Th4Si3S (space group I4/mmm) was studied in r2SCAN+rVV10, where its plasma frequency ω_p along a equals 3.53 eV, its b-axis plasma frequency equals 3.53 eV, its intraband plasma frequency for c-axis polarisation equals 2.94 eV and its ħω_p (largest principal component) equals 3.53 eV.
Sn2Au3 (space group R-3m) was studied in r2SCAN+rVV10, where its plasma frequency ω_p along a equals 8.48 eV, its b-axis plasma frequency equals 8.48 eV, its intraband plasma frequency for c-axis polarisation equals 7.61 eV and its ħω_p (largest principal component) equals 8.48 eV.
Within r2SCAN+rVV10, hafnium(III) fluoride (HfF3) (space group Pm-3m) is found to have a plasma frequency ω_p along a of 3.38 eV, a b-axis plasma frequency of 3.38 eV, an intraband plasma frequency for c-axis polarisation of 3.38 eV and a ħω_p (largest principal component) of 3.38 eV.